First-principles data

MgPbTi2O6 (Pmm2) / N12 / calculated band gap: 2.6 eV
BiScGeO5 (C2/c) / r2SCAN / field gradient Vzz (Bi): -70.6 ×10²¹ V/m² / field gradient's asymmetry (Bi): 0.63 / quadrupole coupling size (Bi): 720 MHz / highest NQR line (Bi): 116 MHz / field gradient Vzz (Sc): -6.82 ×10²¹ V/m² / field gradient's asymmetry (Sc): 0.90
RuV2O6 (Pbcn) / r2SCAN+U / largest atomic moment: 1.06 μB / magnetisation: 0.00 T / size of the spin polarisation at Fermi level: 100 % / lead of parallel spins over the best other order: -39 meV per magnetic atom
MgZnGeO4 (P4122), temperature: 600 K / r2SCAN / frequency below which heat is carried in 100 nm grains (50%): 82 cm-1 / frequency below which heat is carried in 100 nm grains (90%): 201 cm-1
Mg5S4Te (I-4m2) / SevenNet-0 (machine-learned potential) / elastic constant C44: 19.60 GPa / Poisson's ratio (Hill average): 0.339 / longitudinal speed of sound in a polycrystal: 5.184 km/s / transverse speed of sound in a polycrystal: 2.559 km/s / elastic Debye temperature: 292.3 K
Na2MgSiO4 (Pc) / r2SCAN (remark: signs depend on the cell's orientation) / piezoelectric strain coefficient (d11): -11.0 pC/N / piezoelectric strain coefficient (d12): 0.4 pC/N / piezoelectric strain coefficient (d13): 8.9 pC/N / piezoelectric strain coefficient (d15): 1.9 pC/N / piezoelectric strain coefficient (d24): -1.2 pC/N / piezoelectric strain coefficient (d26): 10.8 pC/N
LiTiF4 (Cmmm) / HSE06 / calculated least direct gap: 3.70 eV
K2Mn3F8 (C2/m) / r2SCAN+U / Curie temperature: 6.7 K / mean field temperature: 16 K / Curie Weiss temperature: 16 K / magnon bandwidth: 3.2 meV / spin wave stiffness: 1.2 meV Å² / exchange stiffness: 0.03 pJ/m
cubic ScPt(110)/antifluorite Na2O(111) interface / r2SCAN+rVV10 (remark: this method failed a lab check: work of separation) / work of separation: 1.13 J/m²
Hf2AlSi (Amm2) / r2SCAN / bulk modulus: 139 GPa
InAlPSb (R3m), (0001) biaxial strain, ε = -1.2% / PET-MAD-S 1.6 (machine-learned potential) / mean lattice thermal conductivity at 300 K: 13.08 W/(m K) / lattice thermal conductivity across the c axis at 300 K: 14.46 W/(m K) / lattice thermal conductivity along the c axis at 300 K: 10.32 W/(m K) / mean lattice thermal conductivity at 300 K with a single isotope of each element: 13.12 W/(m K)
SrPd2P4 (Fddd) / r2SCAN / elastic constant (C11): 158 GPa / elastic constant (C12): 69.6 GPa / elastic constant (C13): 73.7 GPa / elastic constant (C22): 157 GPa / elastic constant (C23): 80.0 GPa / elastic constant (C33): 159 GPa
Pb(HF2)2 (Fddd) / r2SCAN shifted to the HSE06 gap+SOC / onset of direct absorption at 1 per μm: 6.18 eV / calculated onset above band gap: 0.10 eV / onset of direct absorption at 10 per μm: 6.31 eV / direct absorption at 589 nm: 0.00 per μm / efficiency of an ideal solar cell 0.5 μm thick by direct absorption: 0.0 %
EuTl3 (Pm-3m) / r2SCAN / states at the Fermi level: 0.75 per eV per atom
ZnC2O4 (P21/c), substitutional N on the O site, on the 4e position, fractional coordinates 0.2, 0.2, 0.82 / r2SCAN with HSE06 band edges (remark: further charges may be stable) / transition level above valence band (0/-1): 1.84 eV / transition level below conduction band (0/-1): 3.34 eV
SrMgAu2In2 (P-3m1) / optPBE-vdW / density of states within about 0.2 eV of the Fermi level: 0.419 states/eV per atom